[DFT-r2SCAN] Y₃Pd₃Cu (space group Imm2): ωp = 3.59 eV, r.m.s. Fermi speed = 4.83 ×10⁵ m/s, figure of merit ρ0λ = 19.3 ×10⁻¹⁶ Ω m², minimum plasma frequency = 3.18 eV, max. plasma freq. = 3.87 eV, best-axis ρλ = 17.2 ×10⁻¹⁶ Ω m²
[DFT-r2SCAN] LiLa₂AuO₂S₂ (space group P4̄m2): conduction-band effective mass = 0.38 m0